Computed values

Calculations on Na4MoO5 [P-1] with r2SCAN yield an electron density of states mass of 15 m_e, an effective density of conduction states at 300 K of 1.4e+21 per cm³, a distance to the next conduction band of 0.00 eV, a hole density of states mass of 25 m_e, an effective density of valence states at 300 K of 3.1e+21 per cm³ and a distance to the next valence band of 0.00 eV.
With r2SCAN+U, we obtain for Sr2Ti2AsF5 [P4/nmm, #129] an energy of formation of -3.1 eV/atom.
Calculations on Zr3Cu2 [P4/mmm, #123] with r2SCAN yield a unscreened plasma energy of free electrons of 3.68 eV, a least unscreened plasma energy over polarisations of 2.75 eV, a lowest plasmon of 15.15 eV, a plasmonic quality −ε1/ε2 at 633 nm of 0.28, a sunlight absorbed by an opaque piece of 39 % and a daylight through a 10 nm film of 28 %.
Calculations on FrMnBr2Cl [Cmcm, #63] with MGGAC (remark: not the ground state) yield a mean electron mass of 1.73 m_e.
With r2SCAN, we obtain for hexagonal Li3Sb [P63/mmc, #194] a mean Bader basin volume (Li) of 4.2 Å³ and a mean Bader basin volume (Sb) of 66.5 Å³.
With mBJ, we obtain for cubic spinel Ge3N4 (-2.4% equibiaxial strain in (110)) a mean electron mass of 0.36 m_e.
Calculations on LaCoTeO6 [P312, #149] (300 K) with r2SCAN+U yield a lattice thermal conductivity of 9.5 W/(m K), an isotopically pure lattice thermal conductivity of 9.6 W/(m K), a lattice thermal conductivity in 100 nm grains of 6.5 W/(m K), a lattice thermal diffusivity of 4.1 mm²/s, an isochoric heat capacity of 2.33 MJ/(m³ K) and a heat capacity weighted anharmonic linewidth percent of frequency of 0.83.
With PET-MAD-S 1.6 (machine-learned potential), we obtain for KBaP [F-43m] (-2.4% biaxial strain in the (110) plane) an energy relative to the unstrained cell of 5.965 meV/atom and a mean in-plane stress, positive in tension of -1.095 GPa.
Calculations on La5GaSe8 [I-4, #82] with r2SCAN+rVV10 yield a mean Bader charge (La) of 1.82 e, a mean Bader charge (Ga) of 0.54 e and a mean Bader charge (Se) of -1.21 e.
With r2SCAN+rVV10, we obtain for C13H14O3S2 [P21, #4] an electron mass (along b) of 5.6 m_e and an electron mass (at 4° from the normal to the ab plane) of 18 m_e.
Calculations on K2In3 [I4/mmm, #139] with HISS+SOC yield a computed band gap of 0.6 eV.
With r2SCAN, we obtain for YAg5 [F-43m, #216] a states at the Fermi level per eV per atom of its element (Y 4d) of 1.33 and a states at the Fermi level per eV per atom of its element (Ag 4d) of 0.075.